Crystal & Space group & Theory & Remark & Total magnetic moment [μB/formula unit] \\
\hline
CsSn2As2 & R-3m & DFT-PBE & - & 0.00 \\
WMoF6 & R-3 & r²SCAN+U+rVV10 & - & 0.00 \\
TiMn$_{2}$Se$_{6}$ & P$\bar{3}$m1 & PBEsol+SOC & - & 5.75 \\
YPdAs & Pnma & r²SCAN+rVV10 & - & 0.00 \\
EuPtGe3 & I4mm & optPBE-vdW & other calculations of this phase find no net moment & 6.74 \\
C$_{7}$N & R$\bar{3}$m & DFT-r2SCAN & - & 0.00 \\
SrAcIn4Bi4 & P-3m1 & r²SCAN+rVV10 & - & 0.00 \\
ScTi$_{4}$Al$_{5}$ & P4/mmm & DFT-r2SCAN & - & 0.33 \\
Ti$_{2}$GaN & P6$_{3}$/mmc & DFT-r2SCAN & - & 0.00 \\
Mn2NiPt9 & P-3m1 & DFT-HSE06 & another spin order may be lower & 12.32 \\
Ni$_{3}$CdInS$_{2}$ & R$\bar{3}$m & r²SCANh & - & 0.00 \\
Ba$_{5}$Ir$_{2}$O$_{10}$ & C222$_{1}$ & DFT-r2SCAN & - & 0.00 \\
LiMg2TcN4 & Cmc21 & DFT-r2SCAN & - & 0.00 \\
SrCa$_{2}$CuSi$_{2}$O$_{8}$ & P$\bar{3}$m1 & revTPSS & another spin order may be lower & 1.00 \\
BaN2 & I4/mmm & r²SCAN+rVV10 & - & 0.00 \\
AgSbTeS & R3m & vdW-DF3-opt2 & - & 0.00 \\
Fe$_{2}$Ni$_{2}$PdAs$_{4}$ & P4/mmm & r²SCAN+rVV10 & the magnetic order is undecided & 5.10 \\
MgNi$_{3}$B$_{2}$ & P6$_{2}$22 & DFT-r2SCAN & - & 0.00 \\
Y$_{4}$Rh$_{9}$Ge$_{5}$ & R$\bar{3}$m & DFT-r2SCAN & - & 0.00 \\
Sr$_{3}$MnNi$_{2}$O$_{9}$ & P$\bar{3}$m1 & DFT-PBEsol & another spin order may be lower & 1.60 \\
MnCrPt6 & P4/mmm & DFT-r2SCAN & other calculations of this phase find no net moment & 7.53 \\
Nb2MoB4 & Immm & DFT-r2SCAN & - & 0.00 \\
LaTi2GaC & P4/mmm & r²SCAN+SOC & another spin order may be lower & 1.43 \\
GaAlI2Br2 & Fmm2 & r²SCAN+D4 & - & 0.00 \\